Computed values

We ran SevenNet-0+D3(BJ) (machine-learned potential) on Hf2ZrS6 [P-31m] and found that its volume of the unit cell (Z = 1) is 194.1 Å³ and its volume per atom is 21.56 Å³.